DFT results

formula	space group	system	functional	remark	result
InAlP2	I-42d	interstitial Al	DFT-HSE06	further charges may be stable	(3+/2+) triple donor level above the valence band 1.06 eV; (3+/2+) triple donor level below the conduction band 1.30 eV; (2+/+) double donor level above the valence band 1.48 eV; (2+/+) double donor level below the conduction band 0.87 eV; (+/0) donor level above the valence band 2.31 eV; (+/0) donor level below the conduction band 0.04 eV
Cu2Hg0.5Mn0.5SiSe4	Pmn2_1	disordered solid solution	DFT-r2SCAN	-	E_form -0.4 eV/atom